First-principles data

Q: What does HSE06+SOC give for the Al0.6875Ga0.3125As/Al0.5625Ga0.4375As heterojunction grown on Al0.6875Ga0.3125As(001)?
A: The conduction-band offset (second layer minus the first layer) is 0.059 eV, the valence-band offset (first layer minus the second layer) is -0.073 eV, the calculated energy gap of the first layer is 1.968 eV and the calculated energy gap of the second layer is 1.954 eV.

Q: What does HSE06+SOC give for the AlP/Al0.6875Ga0.3125P heterojunction grown on GaP(001)?
A: The conduction-band offset (second layer minus the first layer) is 0.182 eV, the valence-band offset (first layer minus the second layer) is -0.184 eV, the calculated energy gap of the first layer is 2.204 eV and the calculated energy gap of the second layer is 2.203 eV.

Q: What does HSE06+SOC give for the In0.6875Al0.1875Ga0.125As/AlSb heterojunction grown on GaSb(001)?
A: The conduction-band offset (second layer minus the first layer) is 1.163 eV, the valence-band offset (first layer minus the second layer) is -0.199 eV, the calculated energy gap of the first layer is 0.492 eV and the calculated energy gap of the second layer is 1.456 eV.

Q: What does a dielectric-dependent hybrid+SOC give for the YScO3/SrTiO3 heterojunction grown on KTaO3(001) (remark: this method failed a lab check: barrier for electrons)?
A: The conduction-band offset (second layer minus the first layer) is -2.89 eV.

Q: What does HSE06+SOC give for the In0.3125Al0.25Ga0.4375As/In0.1875Ga0.8125As0.8125P0.1875 heterojunction grown on InP(001)?
A: The conduction-band offset (second layer minus the first layer) is -0.128 eV, the valence-band offset (first layer minus the second layer) is -0.144 eV, the calculated energy gap of the first layer is 1.014 eV and the calculated energy gap of the second layer is 0.743 eV.

Q: What does HSE06+SOC give for the In0.8125Ga0.1875As/Al0.625Ga0.375As0.375Sb0.625 heterojunction grown on In0.75Al0.25As(001)?
A: The conduction-band offset (second layer minus the first layer) is 1.18 eV, the valence-band offset (first layer minus the second layer) is -0.155 eV, the calculated energy gap of the first layer is 0.406 eV and the calculated energy gap of the second layer is 1.43 eV.

Q: What does HSE06+SOC give for the Si0.03125Ge0.96875/Si0.3125Ge0.6875 heterojunction grown on Ge(001)?
A: The conduction-band offset (second layer minus the first layer) is -0.147 eV, the valence-band offset (first layer minus the second layer) is 0.168 eV, the calculated energy gap of the first layer is 0.733 eV and the calculated energy gap of the second layer is 0.753 eV.

Q: What does HSE06+SOC give for the AlN/In0.125Al0.4375Ga0.4375N heterojunction grown on AlN(0001)?
A: The conduction-band offset (second layer minus the first layer) is -1.395 eV, the calculated energy gap of the first layer is 5.636 eV and the calculated energy gap of the second layer is 3.598 eV.